Calculated properties

r2SCAN + spin-orbit coupling predicts that positive charge carriers (holes) in ScK2Si4O10F (I4/m, no. 87) has a maximum S²σ/τ at room temperature of 8.7 ×10¹⁰ W/(m K² s), a maximum S²σ/τ at 600 K of 9.8 ×10¹⁰ W/(m K² s) and a maximum S²σ/τ at 900 K of 9.1 ×10¹⁰ W/(m K² s). HSE06 + spin-orbit coupling gives electrons in GaVO4 (Cmcm) a thermoelectric power at room temperature and a carrier density of 1e+18 cm⁻³ of -742 uV/K, a thermoelectric power at room temperature and a carrier density of 1e+19 cm⁻³ of -543 uV/K, a thermoelectric power at room temperature and a carrier density of 1e+20 cm⁻³ of -348 uV/K and a thermoelectric power at room temperature and a carrier density of 1e+21 cm⁻³ of -181 uV/K. r2SCAN gives HfP4S12 (I41/a, no. 88) (at 300 K) a median mean free path Λ of thermal energy carriers of 7.0 nm, a median heat-carrier speed of 1.6 km/s and a median phonon lifetime (heat-carrying modes) of 4.1 ps. r2SCAN predicts that the Zr-Pt-Ga compound Zr2PtGa2 (P4/mbm, no. 127) has an unscreened Drude plasma energy of 2.33 eV, a minimum unscreened ħω_p over polarizations of 2.03 eV, a lowest plasmon energy of 15.06 eV, an opaque-surface solar absorptance α_sol of 49 %, a VLT (10 nm film) of 20 % and a bandwidth of hyperbolic dispersion of 0.00 eV. r2SCAN+rVV10 predicts that V(Te)[0] in La5Ge2Te2 (Cmce, no. 64) (Te-rich) has a formation enthalpy of 4.67 eV. PET-OMAD-S (machine-learned potential) gives RbNaAuAs (Ama2) a lowest optical phonon frequency at Γ (imaginary shown as negative) of 49.46 cm^-1. r2SCAN predicts that Ag4Be2SiGeTe8 (Amm2, no. 38) has a unit cell dimension a of 8.357 angstrom, a b-axis length of 8.352 angstrom, a c lattice constant of 13.08 angstrom, a density of 5.713 g/cm3 and a mean nearest-neighbour (NN) spacing of 2.576 angstrom. r2SCAN gives InBiSe2 (C2/c) (on the lattice of InBiS2) a mean nearest-neighbour (NN) spacing of 2.679 angstrom and a Se-site bond length averaged over the 4 nearest neighbours of 2.685 angstrom. r2SCAN+rVV10 gives the lanthanum tin antimonide La6SnSb5 (C2/m, no. 12) a La 5d orbital occupancy per atom of 2.0, a La 4f orbital occupancy per atom of 0.1, a lanthanum 4f band centre (filled states only, Fermi level at zero) of -0.94 eV, a Sn 5s orbital occupancy per atom of 1.4, a tin 5s band centre (filled states only, Fermi level at zero) of -6.22 eV and a Sn 5p orbital occupancy per atom of 3.0. r2SCAN gives the sodium lithium fluoride NaLi5F6 (C2/m, no. 12) a formation energy of -3.10 eV atom⁻¹. r2SCAN gives SbP3 (R3, no. 146) a calculated minimum direct band gap of 1.090 eV. PBEsol+DMFT at 600 K with a fixed double counting, paramagnetic gives the Fe-Ga compound Fe6Ga (R-3m, no. 166) a DMFT gap in the paramagnetic phase of 0.0 eV, a largest single-axis instantaneous local moment from dynamical mean-field theory of 2.55 μ_B and a largest persistent on-site moment along one axis in the paramagnetic DMFT solution of 2.20 μ_B. r2SCAN gives the Hf-Ta-Ru compound Hf5TaRu4 (P4/mmm, no. 123) a small-sphere absorption in water over the 400–700 nm range of 13 μm²/μm³ and a small-sphere absorption in water over the 700–1350 nm range of 4.7 μm²/μm³. r2SCAN+rVV10 with HSE06 band edges predicts that interstitial Mg in MgZnTe2 (I-42d) has a zero-phonon line energy E_ZPL for capture of a hole by the defect with charge +1 of 2.00 eV, a Franck–Condon shift for hole capture at charge +1 of 0.39 eV, an emission peak energy for radiative hole capture in charge state +1 of 1.60 eV and an emission bandwidth at room temperature for hole capture by a center of charge +1 of 0.34 eV. r2SCAN gives SrIrPdGaSn (P4/nmm) a ρλ product along the least favorable axis of 26.5 ×10⁻¹⁶ Ω m². r2SCAN+rVV10 gives the cesium chromium plutonium sulfide Cs2CrPu2S6 (C2/m, no. 12) a volume of 29.1 Å³/atom. r2SCAN gives MoAs (molybdenum monoarsenide) (P-6m2, no. 187) a principal component of the electric field gradient at the molybdenum site of 0.65 ×10²¹ V/m², a (Vxx − Vyy)/Vzz at the Mo site of 0.00, a Mo quadrupolar coupling magnitude of 0.348 MHz, a highest nuclear quadrupole resonance frequency of molybdenum of 0.104 MHz, a principal component of the electric field gradient at the arsenic site of -1.68 ×10²¹ V/m² and a (Vxx − Vyy)/Vzz at the As site of 0.00. r2SCAN+rVV10 gives La5P4Se (Immm, no. 71) an elastic modulus c44 of 33.7 GPa, an elastic modulus c55 of 76.3 GPa and an elastic modulus c66 of 33.9 GPa. r2SCAN+rVV10 with HSE06 band edges predicts that copper niobium sulfide (110) on an aluminum nitride (11-20) substrate has a VBO (Cu3NbS4 − AlN) of 0.912 eV and a CBO (Cu3NbS4 − AlN) of -2.15 eV. r2SCAN+rVV10 predicts that Sn6As2Te3S (C2/m, no. 12) has an electronic density of states N(EF) with SO coupling of 0.42 per eV per atom. r2SCAN+rVV10 predicts that the rhodium (111)/titanium nitride (001) (rock salt structure) interface has a work of separation W_sep of 3.06 J/m^2, an interfacial work of adhesion (bounded above by 2γ of the metal) of 3.06 J/m^2, a contact angle θ of 82 ° and an interfacial separation of 2.18 angstrom. r2SCAN predicts that the barium lanthanum tantalum nitride BaLa2Ta2N6 (I4/mmm, no. 139) (at 300 K) has an ω at 50% κph accumulation (100 nm grains) of 101 cm^-1 and an ω at 90% κph accumulation (100 nm grains) of 450 cm^-1. r2SCAN predicts that HfZrMoPt (P4mm) has a ρλ product along the least favorable axis of 18.4 ×10⁻¹⁶ Ω m². r2SCAN gives the strontium dysprosium oxide SrDy2O4 (Pnma, no. 62) a principal component of the electric field gradient at the strontium site of 2.13 ×10²¹ V/m², a (Vxx − Vyy)/Vzz at the Sr site of 0.85, a Sr quadrupolar coupling magnitude of 15.7 MHz and a highest nuclear quadrupole resonance frequency of strontium of 2.46 MHz. PBEsol predicts that PtNiCuAl3 (P3m1) (-1.2% uniaxial strain along [1-100]) has a volume of 13.0 Å³/atom. AM05 gives SnAg2S2Te (Cmc21, no. 36) (+1% uniaxial strain along [100]) an E(ε) − E(0) of 0.338 meV atom⁻¹ and a uniaxial stress (tension positive) of 0.385 GPa. r2SCAN + spin-orbit coupling gives the copper cadmium aluminum sulfide CuCdAlS3 (Cm, no. 8) (remark: The undoped crystal's own electrons and holes change the coefficient by 10 μV/K or more up to 10¹⁸ per cm³ at 900 K, and the second set's often at heavier doping and lower temperature too. Those values hang on the gap, and on giving electrons and holes the same relaxation time. r2SCAN usually makes a gap too narrow. HSE06 gives these bands a gap of 1.93 eV) a Seebeck coefficient α at 600 K without doping of -572 uV/K and a Seebeck coefficient α at 900 K without doping of -396 uV/K. r2SCAN+rVV10 predicts that KInSiSe3 (P-1) has an energy above the convex hull of 90 meV atom⁻¹, a cohesive energy per atom of 3.54 eV atom⁻¹ and a density of 4.00 g/cm3. r2SCAN gives a ScSn2/SiGe (110) Schottky contact a specific interfacial energy of 0.45 J/m^2. r2SCAN predicts that V(Pu)[0] in silver plutonium fluoride AgPuF6 (R-3, no. 148) (Pu-rich) has a defect formation energy (no ionic relaxation) of 22.54 eV. MACE-MPA-0 (machine-learned potential) predicts that the silver aluminum telluride AgAl2Te4 (P-42m, no. 111) (remark: without LO-TO splitting) has an ω_max(Γ) of 303 cm^-1. r2SCAN+U gives Ba2La2Cu2Ti2O11 (P4/mmm) a ⟨V_Bader⟩(Ba) of 21.7 Å³, a ⟨V_Bader⟩(La) of 17.2 Å³, a ⟨V_Bader⟩(Cu) of 10.1 Å³, a ⟨V_Bader⟩(Ti) of 6.7 Å³ and a ⟨V_Bader⟩(O) of 12.3 Å³.